Computed values

| Crystal | Space group | System | Method | Result |
|---|---|---|---|---|
| KSc3S5 | Pnma | Cl on S's site | the study of a defect (r2SCAN+rVV10, against HSE06's band edges) | ΔEf of the defect at midgap under optimal growth conditions for its formation -0.16 eV |
| TeSe | P1 | interstitial As | the study of a defect (r2SCAN+rVV10, against HSE06's band edges) | ΔEf of the defect at midgap under optimal growth conditions for its formation 1.66 eV; ΔEf of the interstitial (EF at mid-gap, μ of the pure element) 1.33 eV |
| ordered Hg0.25Zn0.75Te | No. 121 | H at an interstitial site (H_i) | the study of a defect (r2SCAN, against HSE06's band edges) | ΔEf of the defect at midgap under optimal growth conditions for its formation 1.82 eV |
| ZnIn4P4S | No. 160 | Fe atom occupying an In lattice site (Fe_In) | the study of a defect (r2SCAN+rVV10, against HSE06's band edges) | ΔEf of the defect at midgap under optimal growth conditions for its formation 1.29 eV |
| NiSi64 | R-3m | In on Ni's site | the study of a defect (r2SCAN, against HSE06's band edges) | ΔEf of the defect at midgap under optimal growth conditions for its formation 2.61 eV |
| Ba3Sr9Bi4Br12 | No. 166 | H at an interstitial site (H_i) | the study of a defect (r2SCAN, against HSE06's band edges, with one trapped carrier's self-interaction removed) | ΔEf of the defect at midgap under optimal growth conditions for its formation 1.06 eV |
| Mg2Sn2AsP3 | No. 5 | C atom occupying a P lattice site (C_P) | the study of a defect (r2SCAN+rVV10, against HSE06's band edges, with one trapped carrier's self-interaction removed) | ΔEf of the defect at midgap under optimal growth conditions for its formation 2.58 eV; E_form (lowest-energy defect site, midgap EF, growth conditions favouring the defect) 2.58 eV |
| Ge4SeS3 | P-1 | Br on S's site | the study of a defect (r2SCAN+rVV10, against HSE06's band edges) | ΔEf of the defect at midgap under optimal growth conditions for its formation 1.08 eV |